Calculated properties

YAG (Y$_3$Al$_5$O$_{12}$), zirconium replacing aluminum, position 16a, x/a = 0, y/b = 0, z/c = 0
functional: r2SCAN with HSE06 band edges
remark: further charges may be stable
ZPL for capture of a valence-band hole (initial charge state 0): 5.32 eV
structural relaxation energy after a defect of charge 0 captures a hole: 1.08 eV
mean phonon energy ħω for hole capture at q = 0: 77 meV
lower limit on the Huang–Rhys factor for hole capture by a center of charge 0: 14.0
classical activation barrier to radiationless hole capture at a centre of charge 0: 4.13 eV
luminescence peak if a centre of charge 0 captures a hole radiatively: 4.23 eV